Computed values

When Ni<sub>3</sub>(O<sub>2</sub>)<sub>4</sub> (R-3) is calculated with DFT-r2SCAN, the energy above the convex hull is 182 meV per atom, the cohesion energy is 3.89 eV/atom, the N(E<sub>F</sub>) is 0.30 per eV per atom, the γ<sub>band</sub> is 7.8 mJ/(mol K²) and the calculated density is 5.02 g cm⁻³.

We ran r2SCAN+rVV10 on LaMgSnBi (Pmmm) and found that its energy above the convex hull is 142 meV per atom, its cohesion energy is 3.63 eV/atom, its N(E<sub>F</sub>) is 0.53 per eV per atom, its γ<sub>band</sub> is 5.04 mJ/(mol K²), its calculated density is 7.30 g cm⁻³ and its ΔH<sub>f</sub> (incl. SOC) is -0.604 eV/atom.

When Y<sub>2</sub>Cu<sub>2</sub>B<sub>2</sub>CN (P4mm) is calculated with DFT-r2SCAN, the energy above the convex hull is 65 meV per atom, the cohesion energy is 5.83 eV/atom, the N(E<sub>F</sub>) is 0.22 per eV per atom, the γ<sub>band</sub> is 4.16 mJ/(mol K²) and the calculated density is 6.00 g cm⁻³.

We ran DFT-r2SCAN on Sr2NiIr3As4 (P-4m2) and found that its energy above the convex hull is 81 meV per atom, its cohesion energy is 4.76 eV/atom, its N(E<sub>F</sub>) is 0.53 per eV per atom, its γ<sub>band</sub> is 12.4 mJ/(mol K²), its calculated density is 9.88 g cm⁻³ and its ΔH<sub>f</sub> (incl. SOC) is -0.641 eV/atom.